DFT results

* Li3TiF6 (C2/c): r2SCAN+U nearest neighbours (Li–F) 1.84 Å, nearest neighbours (Ti–F) 1.91 Å
* Ba₂Ag(BO₃)₂ (C2/m): DFT (r2SCAN) nearest neighbours (B–O) 1.35 Å, nearest neighbours (Ag–O) 2.15 Å, nearest neighbours (Ba–O) 2.66 Å